Computed values

Calculations on InAl4P5 (I-4) with r²SCAN+D3(BJ)-ATM yield a cell volume V of 424.8 Å³ and a number of formula units Z of 2.
With PET-OMat-S (machine-learned potential), we obtain for MnSnPAs (I212121) (remark: not the ground state; doubtful: it relaxed to a cell whose proportions differ from the given one's by over 8%) a volume of the conventional unit cell of 407.6 Å³, a number of formula units Z of 4 and a volume per atom of 25.48 Å³.
With r2SCAN meta-GGA, we obtain for Sc2Cu6Ge (C2/m, monoclinic) a conventional cell volume (Z = 2) of 258.2 Å³ and a volume per atom of 14.35 Å³.
With SCAN+rVV10, we obtain for AgCoP (F-43m, cubic) a conventional cell volume (Z = 4) of 181.1 Å³ and a volume per atom of 15.09 Å³.